C15 CaAl2 [Fd-3m, cubic]; HSEsol; formation energy: -0.34 eV per atom [experimental value: formation enthalpy -0.346 eV/atom]
tetragonal potassium copper indium fluoride (KCu2InF8) [I422, tetragonal]; r²SCAN shifted to the HSE06 gap; onset of direct absorption at 1 per μm: 5.49 eV; calculated onset above band gap: 0.03 eV; onset of direct absorption at 10 per μm: 5.70 eV; direct absorption at 589 nm: 0.00 per μm; efficiency of an ideal solar cell 0.5 μm thick by direct absorption: 0.0 %
rhombohedral rhodium aluminum silicide (Rh4AlSi3) [R3, rhombohedral]; DFT (r2SCAN); nearest neighbours (Rh–Si): 2.45 Å; nearest neighbours (Rh–Al): 2.52 Å
Rh2O3 [Pbcn], interstitial O, in the growth that favours it most; r²SCAN with HSE06 band edges; formation energy with Fermi level in mid gap: 4.40 eV
HfTi2Al [Cmcm]; DFT (r2SCAN); states at the Fermi level per eV per atom of its element (Hf 5d): 0.33; states at the Fermi level per eV per atom of its element (Ti 3d): 0.44; states at the Fermi level per eV per atom of its element (Al 3p): 0.080
triclinic C7H16N2O4S [P-1, triclinic]; r²SCAN+rVV10 shifted to the HSE06 gap; onset of direct absorption at 1 per μm: 6.14 eV; calculated onset above band gap: 0.12 eV; onset of direct absorption at 10 per μm: 7.80 eV; direct absorption at 589 nm: 0.00 per μm; efficiency of an ideal solar cell 0.5 μm thick by direct absorption: 0.0 %
trigonal Mn-Co-Ga-Al compound MnCo3GaAl [P3m1, trigonal]; DFT (r2SCAN); volume: 11.7 Å³ per atom
double perovskite Ba2DySbO6, substitutional N on the O site, in the growth that favours it most; r²SCAN with HSE06 band edges; formation energy with Fermi level at valence band top (charge +1): 1.58 eV; formation energy with Fermi level at valence band top (charge 0): 2.91 eV; formation energy with Fermi level at valence band top (charge -1): 5.14 eV
monoclinic C9H6IN [P2_1/c, monoclinic]; r²SCAN+rVV10; formation energy: 0.06 eV per atom
cubic YB12(111)/cubic NiAl(111) stack; r²SCAN+rVV10; shortest distance across: 1.90 Å
rhombohedral Ca8AsP3I4 [R-3m, rhombohedral], P vacancy, in the growth that favours it most; r²SCAN+rVV10 with HSE06 band edges (remark: further charges may be stable); formation energy with Fermi level in mid gap: -0.22 eV
Gd3Si5–Si(111) interface, with interfacial Ca; r²SCAN with HSE06 band edges (remark: this method failed its lab check; 4f levels left out); electron barrier: 0.41 eV; hole barrier: 0.71 eV
vacancy-ordered double perovskite Cs2SnCl6 [Fm-3m, cubic]; r²SCAN+rVV10; energy above hull: 0.0 meV/atom; cohesive energy: 3.32 eV/atom; density: 3.65 g/cm³; formation energy with spin-orbit coupling: -1.880 eV/atom
monoclinic Ca-Ir-Sn compound Ca4IrSn [C2/c, monoclinic]; DFT (r2SCAN); plasma frequency: 1.92 eV; rms Fermi velocity: 2.67 ×10⁵ m/s; resistivity times mean free path: 39.7 ×10⁻¹⁶ Ω m²; lowest plasma frequency: 1.77 eV; highest plasma frequency: 2.15 eV; resistivity times mean free path along best axis: 33.1 ×10⁻¹⁶ Ω m²
orthorhombic lanthanum aluminum oxide (LaAlO3) [Cmcm, orthorhombic], La vacancy, site 4a at 0 0 0, in the growth that favours it most; r²SCAN with HSE06 band edges; formation energy with Fermi level in mid gap: 2.95 eV
BaRhAsF [P4/nmm]; DFT (r2SCAN); formation energy: -2.16 eV per atom
tetragonal Hf2GeAs3 [P-4m2, tetragonal]; HISS; calculated band gap: 0.00 eV
orthorhombic Ba-Pd-In compound Ba7Pd2In2 [Cmmm, orthorhombic]; DFT (r2SCAN) (remark: elastically unstable); density: 5.00 g/cm³
Ti4InGeN2 [P-6m2]; DFT (r2SCAN); shear modulus: 92.1 GPa; Young's modulus: 233 GPa; Poisson ratio: 0.26; density: 6.24 g/cm³; hydrostatic bulk modulus: 163 GPa; universal anisotropy index: 0.25
LaYPd4In2 [P-6m2]; DFT (r2SCAN); states at the Fermi level: 0.52 per eV per atom
orthorhombic Ge4TeSe3 [Pmn2_1, orthorhombic]; r²SCAN with spin–orbit coupling (remark: The undoped crystal's own electrons and holes change the coefficient by 10 μV/K or more up to 10¹⁸ per cm³ at 600 K and up to 10¹⁹ at 900 K, and the second set's often at heavier doping and lower temperature too. Those values hang on the gap, and on giving electrons and holes the same relaxation time. r2SCAN usually makes a gap too narrow. HSE06 gives these bands a gap of 0.81 eV); undoped Seebeck coefficient (300 K): 523 μV/K; undoped Seebeck coefficient (600 K): 221 μV/K; undoped Seebeck coefficient (900 K): 118 μV/K
monoclinic manganese chromium sulfide (MnCr2S4) [C2/m, monoclinic], at 300 K; DFT (r2SCAN); lattice thermal conductivity: 5.8 W/(m K); isotopically pure lattice thermal conductivity: 5.9 W/(m K); lattice thermal conductivity in 100 nm grains: 4.2 W/(m K); lattice thermal diffusivity: 2.8 mm²/s; isochoric heat capacity: 2.12 MJ/(m³ K); heat capacity weighted anharmonic linewidth percent of frequency: 1.6
tetragonal V-Cu-Sn compound V2CuSn [P4/mmm, tetragonal]; DFT (r2SCAN); elastic constant (C11): 131 GPa; elastic constant (C12): 127 GPa; elastic constant (C13): 85.9 GPa; elastic constant (C33): 235 GPa; elastic constant (C44): 109 GPa; elastic constant (C66): 95.2 GPa
C10H6CaN4O4 [I41/amd]; r²SCAN+rVV10; exfoliation energy: 29.4 meV/Å²; exfoliation energy: 50 meV/atom; layer ionisation energy: 5.17 eV; layer electron affinity: 1.96 eV; layer thickness between outermost nuclei: 9.37 Å